DFT results

Within r2SCAN+U, NiHf2O6 [P212121] is found to have a unit cell volume of 398.9 Å³, a number of atoms in the cell of 36 and a volume per atom of 11.08 Å³.
CaIn2SrCl6 [No. 146] was studied in PET-OMAD-S (machine-learned potential), where its volume of the unit cell (hexagonal axes, 30 atoms) equals 928.4 Å³.